DFT results

crystal  symmetry  case  theory  result  lab value
Co3Ni  I4/mmm  -  r2SCAN  density 9.15 g/cm³; energy above competing phases 16 meV/atom; cohesive energy 4.71 eV/atom; states at Fermi level 0.74 per eV per atom  -
B2 BaTe  -  biaxially strained by -0.5% in the (001) plane  r2SCAN  density 5.816 g/cm³; mean distance to the nearest neighbour 3.663 Å; shortest distance from Te to its first shell of neighbours 3.663 Å; longest distance from Te to its first shell of neighbours 3.663 Å; strain normal to the (001) plane 0.103 %  unstrained BaTe (Fm-3m): density 5.13 g/cm³ (298 K)